Calculated properties

r²SCAN gives thorium silicate [I41/amd] a calculated Eg (direct) of 5.69 eV.

In experiments on MnO2 (P42/mnm), the band gap is 0.25 eV (pyrolusite). HSE gives rutile manganese dioxide a calculated Eg (direct) of 2.15 eV.